Ag3Sn (Imm2) | r2SCAN | unit cell volume 151.9 Å³ | number of atoms in the cell 8
Sc2C (Pnnm) | r2SCAN | cell volume (Z = 2) 101.9 Å³